When hexagonal Au2 Hf3 Ni1 Zn3 (No. 189) is calculated with r2SCAN meta-GGA, the plasma frequency is 3.37 eV, the rms Fermi velocity is 3.63 ×10⁵ m/s, the resistivity times mean free path is 17.2 ×10⁻¹⁶ Ω m², the lowest plasma frequency is 1.75 eV, the highest plasma frequency is 5.29 eV and the resistivity times mean free path along best axis is 7.18 ×10⁻¹⁶ Ω m².